Experimentally, unstrained TiN (face-centred cubic, Fm-3m) has a resistivity of 21.7 μΩ cm. DFT (PBEsol) gives TiN (+1% biaxial strain parallel to (001)) a ρph(300 K) in the ab plane of 16.45 uOhm cm, a ρc (phonon-limited, 300 K) of 13.88 uOhm cm, an electron-phonon coupling constant λ of 0.709 and an electronic mean free path at T = 300 K of 4.009 nm. DFT (PBEsol) predicts that Ni₂PdPtSi₂ (space group P4mm) (ε_[001] = +0.8%, uniaxial) has a ρph(300 K) in the ab plane of 11.05 uOhm cm, a ρc (phonon-limited, 300 K) of 14.19 uOhm cm, an electron-phonon coupling constant λ of 0.125 and an electronic mean free path at T = 300 K of 24.28 nm. DFT (PBEsol) predicts that CaN₂ (space group I4/mmm) (cell parameters taken from SrN₂) has a ρph(300 K) in the ab plane of 70.30 uOhm cm, a ρc (phonon-limited, 300 K) of 35.03 uOhm cm, an electron-phonon coupling constant λ of 0.971 and an electronic mean free path at T = 300 K of 2.407 nm. r2SCAN meta-GGA predicts that CaPdPtGa2 (space group I-4m2) has a ρph(300 K) in the ab plane of 24.32 uOhm cm, a ρc (phonon-limited, 300 K) of 19.36 uOhm cm, an electron-phonon coupling constant λ of 0.447 and an electronic mean free path at T = 300 K of 7.267 nm. r2SCAN meta-GGA predicts that Ni₂Ir₃La (space group P6/mmm) has a ρph(300 K) in the ab plane of 23.76 uOhm cm, a ρc (phonon-limited, 300 K) of 26.48 uOhm cm, an electron-phonon coupling constant λ of 0.479 and an electronic mean free path at T = 300 K of 4.232 nm.